DFT results

1. LaTiPt2Cu (I-4m2): r2SCAN meta-GGA orbital-resolved DOS at E_F for La 5d (eV⁻¹ per La atom) 0.82, orbital-resolved DOS at E_F for La 4f (eV⁻¹ per La atom) 0.10, orbital-resolved DOS at E_F for Ti 3d (eV⁻¹ per Ti atom) 1.67, orbital-resolved DOS at E_F for Pt 5d (eV⁻¹ per Pt atom) 0.20, orbital-resolved DOS at E_F for Cu 3d (eV⁻¹ per Cu atom) 0.10
2. Ca2Mg4Zn (No. 166): r2SCAN meta-GGA orbital-resolved DOS at E_F for Ca 3d (eV⁻¹ per Ca atom) 0.65, orbital-resolved DOS at E_F for Zn 3d (eV⁻¹ per Zn atom) 0.006
3. TiTa2Sn (Cmcm): r2SCAN meta-GGA orbital-resolved DOS at E_F for Ti 3d (eV⁻¹ per Ti atom) 1.60, orbital-resolved DOS at E_F for Ta 5d (eV⁻¹ per Ta atom) 0.77, orbital-resolved DOS at E_F for Sn 5s (eV⁻¹ per Sn atom) 0.014, orbital-resolved DOS at E_F for Sn 5p (eV⁻¹ per Sn atom) 0.16
4. AgCoIrO6 (No. 163): r2SCAN+U orbital-resolved DOS at E_F for Ag 4d (eV⁻¹ per Ag atom) 0.54, orbital-resolved DOS at E_F for Co 3d (eV⁻¹ per Co atom) 0.42, orbital-resolved DOS at E_F for Ir 5d (eV⁻¹ per Ir atom) 0.85, orbital-resolved DOS at E_F for O 2p (eV⁻¹ per O atom) 0.37
5. Ca3Au3In (Pnma): r2SCAN meta-GGA orbital-resolved DOS at E_F for Ca 3d (eV⁻¹ per Ca atom) 0.34, orbital-resolved DOS at E_F for Au 5d (eV⁻¹ per Au atom) 0.046, orbital-resolved DOS at E_F for In 5s (eV⁻¹ per In atom) 0.049, orbital-resolved DOS at E_F for In 5p (eV⁻¹ per In atom) 0.78
6. PtGaO2 (No. 166): r2SCAN meta-GGA orbital-resolved DOS at E_F for Pt 5d (eV⁻¹ per Pt atom) 0.38, orbital-resolved DOS at E_F for Ga 4s (eV⁻¹ per Ga atom) 0.001, orbital-resolved DOS at E_F for Ga 4p (eV⁻¹ per Ga atom) 0.002, orbital-resolved DOS at E_F for O 2p (eV⁻¹ per O atom) 0.008
7. Ti3Co4As4 (No. 6): r2SCAN meta-GGA orbital-resolved DOS at E_F for Ti 3d (eV⁻¹ per Ti atom) 0.50, orbital-resolved DOS at E_F for Co 3d (eV⁻¹ per Co atom) 0.51, orbital-resolved DOS at E_F for As 4s (eV⁻¹ per As atom) 0.008, orbital-resolved DOS at E_F for As 4p (eV⁻¹ per As atom) 0.080
8. BaLaMn2Se5 (No. 123): r2SCAN+rVV10 orbital-resolved DOS at E_F for Ba 5d (eV⁻¹ per Ba atom) 0.008, orbital-resolved DOS at E_F for La 5d (eV⁻¹ per La atom) 0.015, orbital-resolved DOS at E_F for La 4f (eV⁻¹ per La atom) 0.035, orbital-resolved DOS at E_F for Mn 3d (eV⁻¹ per Mn atom) 0.12, orbital-resolved DOS at E_F for Se 4p (eV⁻¹ per Se atom) 0.14
9. SbTeSe (No. 12): r2SCAN+rVV10 orbital-resolved DOS at E_F for Sb 5s (eV⁻¹ per Sb atom) 0.007, orbital-resolved DOS at E_F for Sb 5p (eV⁻¹ per Sb atom) 0.005, orbital-resolved DOS at E_F for Te 5s (eV⁻¹ per Te atom) 0.00, orbital-resolved DOS at E_F for Te 5p (eV⁻¹ per Te atom) 0.022, orbital-resolved DOS at E_F for Se 4p (eV⁻¹ per Se atom) 0.023
10. NiCr11S16 (No. 12): r2SCAN meta-GGA orbital-resolved DOS at E_F for Ni 3d (eV⁻¹ per Ni atom) 0.64, orbital-resolved DOS at E_F for Cr 3d (eV⁻¹ per Cr atom) 0.33, orbital-resolved DOS at E_F for S 3p (eV⁻¹ per S atom) 0.083
11. YHf4N6 (No. 63): r2SCAN meta-GGA orbital-resolved DOS at E_F for Y 4d (eV⁻¹ per Y atom) 0.089, orbital-resolved DOS at E_F for Hf 5d (eV⁻¹ per Hf atom) 0.19, orbital-resolved DOS at E_F for N 2p (eV⁻¹ per N atom) 0.029
12. Fe2CoGe (No. 123): r2SCAN meta-GGA orbital-resolved DOS at E_F for Fe 3d (eV⁻¹ per Fe atom) 0.53, orbital-resolved DOS at E_F for Co 3d (eV⁻¹ per Co atom) 0.90, orbital-resolved DOS at E_F for Ge 4s (eV⁻¹ per Ge atom) 0.045, orbital-resolved DOS at E_F for Ge 4p (eV⁻¹ per Ge atom) 0.28